Calculated properties

[r²SCAN+U] La2NiTiO6 (P21/c): vibrational contribution to the entropy at 50 K = 15 J/(mol K), vibrational contribution to the entropy at 100 K = 54 J/(mol K), vibrational contribution to the entropy at 200 K = 141 J/(mol K), vibrational contribution to the entropy at 298 K = 214 J/(mol K), vibrational contribution to the entropy at 600 K = 369 J/(mol K), vibrational contribution to the entropy at 1000 K = 492 J/(mol K)
[r²SCAN] Ti7VN8 (Fm-3m): vibrational contribution to the entropy at 50 K = 3 J/(mol K), vibrational contribution to the entropy at 100 K = 37 J/(mol K), vibrational contribution to the entropy at 200 K = 141 J/(mol K), vibrational contribution to the entropy at 298 K = 245 J/(mol K), vibrational contribution to the entropy at 600 K = 480 J/(mol K), vibrational contribution to the entropy at 1000 K = 672 J/(mol K)
[r²SCAN] DyTiO3Cl (C2/m): vibrational contribution to the entropy at 50 K = 10.2 J/(mol K), vibrational contribution to the entropy at 100 K = 36.6 J/(mol K), vibrational contribution to the entropy at 200 K = 90.0 J/(mol K), vibrational contribution to the entropy at 298 K = 133.2 J/(mol K), vibrational contribution to the entropy at 600 K = 225.0 J/(mol K), vibrational contribution to the entropy at 1000 K = 298.2 J/(mol K)
[r²SCAN] Ba2CuO2F2 (I4/mmm): vibrational contribution to the entropy at 50 K = 17.5 J/(mol K), vibrational contribution to the entropy at 100 K = 64.4 J/(mol K), vibrational contribution to the entropy at 200 K = 147.0 J/(mol K), vibrational contribution to the entropy at 298 K = 206.5 J/(mol K), vibrational contribution to the entropy at 600 K = 322.0 J/(mol K), vibrational contribution to the entropy at 1000 K = 409.5 J/(mol K)
[r²SCAN] YAuGe (P63mc): vibrational contribution to the entropy at 50 K = 20.1 J/(mol K), vibrational contribution to the entropy at 100 K = 51.3 J/(mol K), vibrational contribution to the entropy at 200 K = 95.7 J/(mol K), vibrational contribution to the entropy at 298 K = 123.9 J/(mol K), vibrational contribution to the entropy at 600 K = 175.2 J/(mol K), vibrational contribution to the entropy at 1000 K = 213.3 J/(mol K)
[r²SCAN+U] Li2VF6 (P42/mnm): vibrational contribution to the entropy at 50 K = 9.0 J/(mol K), vibrational contribution to the entropy at 100 K = 41.4 J/(mol K), vibrational contribution to the entropy at 200 K = 118.8 J/(mol K), vibrational contribution to the entropy at 298 K = 184.5 J/(mol K), vibrational contribution to the entropy at 600 K = 323.1 J/(mol K), vibrational contribution to the entropy at 1000 K = 433.8 J/(mol K)
[r²SCAN] PbS2 (I4/mcm): vibrational contribution to the entropy at 50 K = 25.2 J/(mol K), vibrational contribution to the entropy at 100 K = 55.2 J/(mol K), vibrational contribution to the entropy at 200 K = 96.6 J/(mol K), vibrational contribution to the entropy at 298 K = 123.6 J/(mol K), vibrational contribution to the entropy at 600 K = 174.0 J/(mol K), vibrational contribution to the entropy at 1000 K = 211.8 J/(mol K)
[r²SCAN+U] ZnMn2SnO6 (R3): vibrational contribution to the entropy at 50 K = 9 J/(mol K), vibrational contribution to the entropy at 100 K = 41 J/(mol K), vibrational contribution to the entropy at 200 K = 118 J/(mol K), vibrational contribution to the entropy at 298 K = 187 J/(mol K), vibrational contribution to the entropy at 600 K = 339 J/(mol K), vibrational contribution to the entropy at 1000 K = 461 J/(mol K)
[r²SCAN] FeIr3 (Pm-3m): vibrational contribution to the entropy at 50 K = 12.8 J/(mol K), vibrational contribution to the entropy at 100 K = 48.0 J/(mol K), vibrational contribution to the entropy at 200 K = 104.4 J/(mol K), vibrational contribution to the entropy at 298 K = 141.6 J/(mol K), vibrational contribution to the entropy at 600 K = 209.6 J/(mol K), vibrational contribution to the entropy at 1000 K = 260.4 J/(mol K)
[r²SCAN] Y3RuO7 (Amm2): vibrational contribution to the entropy at 50 K = 15 J/(mol K), vibrational contribution to the entropy at 100 K = 55 J/(mol K), vibrational contribution to the entropy at 200 K = 146 J/(mol K), vibrational contribution to the entropy at 298 K = 224 J/(mol K), vibrational contribution to the entropy at 600 K = 392 J/(mol K), vibrational contribution to the entropy at 1000 K = 526 J/(mol K)
[r²SCAN] CdZnGe2As4 (I-4): vibrational contribution to the entropy at 50 K = 37.6 J/(mol K), vibrational contribution to the entropy at 100 K = 101.6 J/(mol K), vibrational contribution to the entropy at 200 K = 207.2 J/(mol K), vibrational contribution to the entropy at 298 K = 280.0 J/(mol K), vibrational contribution to the entropy at 600 K = 415.2 J/(mol K), vibrational contribution to the entropy at 1000 K = 516.0 J/(mol K)
[r²SCAN+rVV10] Cd2ZnTe3 (Cc): vibrational contribution to the entropy at 50 K = 55.8 J/(mol K), vibrational contribution to the entropy at 100 K = 123.6 J/(mol K), vibrational contribution to the entropy at 200 K = 214.8 J/(mol K), vibrational contribution to the entropy at 298 K = 271.8 J/(mol K), vibrational contribution to the entropy at 600 K = 375.0 J/(mol K), vibrational contribution to the entropy at 1000 K = 451.2 J/(mol K)
[r²SCAN] Ag2AsS2 (C2/m): vibrational contribution to the entropy at 50 K = 43.0 J/(mol K), vibrational contribution to the entropy at 100 K = 90.0 J/(mol K), vibrational contribution to the entropy at 200 K = 158.0 J/(mol K), vibrational contribution to the entropy at 298 K = 203.0 J/(mol K), vibrational contribution to the entropy at 600 K = 287.5 J/(mol K), vibrational contribution to the entropy at 1000 K = 350.5 J/(mol K)
[r²SCAN] ScHf6N8 (Fm-3m): vibrational contribution to the entropy at 50 K = 21 J/(mol K), vibrational contribution to the entropy at 100 K = 80 J/(mol K), vibrational contribution to the entropy at 200 K = 196 J/(mol K), vibrational contribution to the entropy at 298 K = 300 J/(mol K), vibrational contribution to the entropy at 600 K = 525 J/(mol K), vibrational contribution to the entropy at 1000 K = 708 J/(mol K)
[r²SCAN+U] rhombohedral La2CoMnO6: vibrational contribution to the entropy at 50 K = 16 J/(mol K), vibrational contribution to the entropy at 100 K = 57 J/(mol K), vibrational contribution to the entropy at 200 K = 144 J/(mol K), vibrational contribution to the entropy at 298 K = 217 J/(mol K), vibrational contribution to the entropy at 600 K = 372 J/(mol K), vibrational contribution to the entropy at 1000 K = 494 J/(mol K)
[r²SCAN+rVV10] Ba2Ca2BiPO (I4mm): vibrational contribution to the entropy at 50 K = 38.5 J/(mol K), vibrational contribution to the entropy at 100 K = 101.5 J/(mol K), vibrational contribution to the entropy at 200 K = 196.7 J/(mol K), vibrational contribution to the entropy at 298 K = 260.4 J/(mol K), vibrational contribution to the entropy at 600 K = 378.7 J/(mol K), vibrational contribution to the entropy at 1000 K = 466.9 J/(mol K)
[r²SCAN] ZrNiP2 (P4/nmm): vibrational contribution to the entropy at 50 K = 4.8 J/(mol K), vibrational contribution to the entropy at 100 K = 24.8 J/(mol K), vibrational contribution to the entropy at 200 K = 68.8 J/(mol K), vibrational contribution to the entropy at 298 K = 102.4 J/(mol K), vibrational contribution to the entropy at 600 K = 168.0 J/(mol K), vibrational contribution to the entropy at 1000 K = 218.0 J/(mol K)
[r²SCAN] BaAg(CO3)2 (C2/c): vibrational contribution to the entropy at 50 K = 28 J/(mol K), vibrational contribution to the entropy at 100 K = 77 J/(mol K), vibrational contribution to the entropy at 200 K = 160 J/(mol K), vibrational contribution to the entropy at 298 K = 221 J/(mol K), vibrational contribution to the entropy at 600 K = 352 J/(mol K), vibrational contribution to the entropy at 1000 K = 466 J/(mol K)
[r²SCAN] V3AsTe3 (P63/m): vibrational contribution to the entropy at 50 K = 25.2 J/(mol K), vibrational contribution to the entropy at 100 K = 81.2 J/(mol K), vibrational contribution to the entropy at 200 K = 174.3 J/(mol K), vibrational contribution to the entropy at 298 K = 238.0 J/(mol K), vibrational contribution to the entropy at 600 K = 355.6 J/(mol K), vibrational contribution to the entropy at 1000 K = 444.5 J/(mol K)
[r²SCAN] Li2TaNbO6 (R3): vibrational contribution to the entropy at 50 K = 8 J/(mol K), vibrational contribution to the entropy at 100 K = 35 J/(mol K), vibrational contribution to the entropy at 200 K = 109 J/(mol K), vibrational contribution to the entropy at 298 K = 176 J/(mol K), vibrational contribution to the entropy at 600 K = 325 J/(mol K), vibrational contribution to the entropy at 1000 K = 446 J/(mol K)
[r²SCAN+U] MnTi2GeO6 (R3): vibrational contribution to the entropy at 50 K = 13 J/(mol K), vibrational contribution to the entropy at 100 K = 50 J/(mol K), vibrational contribution to the entropy at 200 K = 133 J/(mol K), vibrational contribution to the entropy at 298 K = 205 J/(mol K), vibrational contribution to the entropy at 600 K = 358 J/(mol K), vibrational contribution to the entropy at 1000 K = 480 J/(mol K)
[r²SCAN+U] Mn3B7O13F boracite: vibrational contribution to the entropy at 50 K = 10 J/(mol K), vibrational contribution to the entropy at 100 K = 53 J/(mol K), vibrational contribution to the entropy at 200 K = 163 J/(mol K), vibrational contribution to the entropy at 298 K = 271 J/(mol K), vibrational contribution to the entropy at 600 K = 559 J/(mol K), vibrational contribution to the entropy at 1000 K = 826 J/(mol K)
[r²SCAN+rVV10] AgBSe2 (P-1): vibrational contribution to the entropy at 50 K = 29.2 J/(mol K), vibrational contribution to the entropy at 100 K = 63.6 J/(mol K), vibrational contribution to the entropy at 200 K = 111.6 J/(mol K), vibrational contribution to the entropy at 298 K = 144.4 J/(mol K), vibrational contribution to the entropy at 600 K = 208.0 J/(mol K), vibrational contribution to the entropy at 1000 K = 257.2 J/(mol K)
[r²SCAN] half-Heusler ZrIrAs: vibrational contribution to the entropy at 50 K = 8.1 J/(mol K), vibrational contribution to the entropy at 100 K = 30.6 J/(mol K), vibrational contribution to the entropy at 200 K = 70.5 J/(mol K), vibrational contribution to the entropy at 298 K = 97.8 J/(mol K), vibrational contribution to the entropy at 600 K = 148.5 J/(mol K), vibrational contribution to the entropy at 1000 K = 186.3 J/(mol K)
[r²SCAN+rVV10] AgPb4O4Cl (P4/n): vibrational contribution to the entropy at 50 K = 70 J/(mol K), vibrational contribution to the entropy at 100 K = 155 J/(mol K), vibrational contribution to the entropy at 200 K = 278 J/(mol K), vibrational contribution to the entropy at 298 K = 363 J/(mol K), vibrational contribution to the entropy at 600 K = 527 J/(mol K), vibrational contribution to the entropy at 1000 K = 652 J/(mol K)
[r²SCAN] BaIn(BO3)F2 (P63/m): vibrational contribution to the entropy at 50 K = 22.4 J/(mol K), vibrational contribution to the entropy at 100 K = 64.0 J/(mol K), vibrational contribution to the entropy at 200 K = 136.0 J/(mol K), vibrational contribution to the entropy at 298 K = 191.2 J/(mol K), vibrational contribution to the entropy at 600 K = 306.4 J/(mol K), vibrational contribution to the entropy at 1000 K = 400.8 J/(mol K)
[r²SCAN+U] Ca4MnF10 (R-3m): vibrational contribution to the entropy at 50 K = 16 J/(mol K), vibrational contribution to the entropy at 100 K = 78 J/(mol K), vibrational contribution to the entropy at 200 K = 230 J/(mol K), vibrational contribution to the entropy at 298 K = 352 J/(mol K), vibrational contribution to the entropy at 600 K = 596 J/(mol K), vibrational contribution to the entropy at 1000 K = 782 J/(mol K)
[r²SCAN] Cs2NaGaF6 (R-3m): vibrational contribution to the entropy at 50 K = 40 J/(mol K), vibrational contribution to the entropy at 100 K = 108 J/(mol K), vibrational contribution to the entropy at 200 K = 223 J/(mol K), vibrational contribution to the entropy at 298 K = 307 J/(mol K), vibrational contribution to the entropy at 600 K = 470 J/(mol K), vibrational contribution to the entropy at 1000 K = 595 J/(mol K)
[r²SCAN] CuS2 (Pnnm): vibrational contribution to the entropy at 50 K = 7.8 J/(mol K), vibrational contribution to the entropy at 100 K = 28.5 J/(mol K), vibrational contribution to the entropy at 200 K = 64.8 J/(mol K), vibrational contribution to the entropy at 298 K = 90.9 J/(mol K), vibrational contribution to the entropy at 600 K = 140.1 J/(mol K), vibrational contribution to the entropy at 1000 K = 177.9 J/(mol K)
[r²SCAN] CuNO3 (R-3c): vibrational contribution to the entropy at 50 K = 10.0 J/(mol K), vibrational contribution to the entropy at 100 K = 34.0 J/(mol K), vibrational contribution to the entropy at 200 K = 75.0 J/(mol K), vibrational contribution to the entropy at 298 K = 106.0 J/(mol K), vibrational contribution to the entropy at 600 K = 173.5 J/(mol K), vibrational contribution to the entropy at 1000 K = 231.0 J/(mol K)
[r²SCAN] Cd2OTe (I-42d): vibrational contribution to the entropy at 50 K = 30.0 J/(mol K), vibrational contribution to the entropy at 100 K = 67.2 J/(mol K), vibrational contribution to the entropy at 200 K = 119.6 J/(mol K), vibrational contribution to the entropy at 298 K = 154.8 J/(mol K), vibrational contribution to the entropy at 600 K = 221.6 J/(mol K), vibrational contribution to the entropy at 1000 K = 272.0 J/(mol K)
[r²SCAN+rVV10] Ca2Ga2O2Se3 (P-3m1): vibrational contribution to the entropy at 50 K = 24.3 J/(mol K), vibrational contribution to the entropy at 100 K = 81.9 J/(mol K), vibrational contribution to the entropy at 200 K = 187.2 J/(mol K), vibrational contribution to the entropy at 298 K = 263.7 J/(mol K), vibrational contribution to the entropy at 600 K = 410.4 J/(mol K), vibrational contribution to the entropy at 1000 K = 522.0 J/(mol K)